When Ca2PtN2 [I4/mmm] is calculated with a search for hops corrected in HSE06 (with a learned potential, which alone relaxed some or all structures), the migration barrier for interstitial Cu along the easiest path, by HSE06 is 0.215 eV.